DFT results

Q: What does r2SCAN with HSE06 band edges give for Co on the Sr site in Sr3BN3 (P4/mmm) (site 1a: 0 0 0)?
A: The unpaired-spin count for q = +3 is 2, the unpaired-spin count for q = 0 is 3 and the unpaired-spin count for q = -1 is 2.